Simulation summary

[PET-MAD-S 1.6 (machine-learned potential)] GeSi3 [C2]: unit cell volume (16 atoms) = 303.2 Å³
[DFT (PBEsol)] CdHgZn3Te5 [Imm2]: unit cell volume = 607.0 Å³, number of atoms in the cell = 20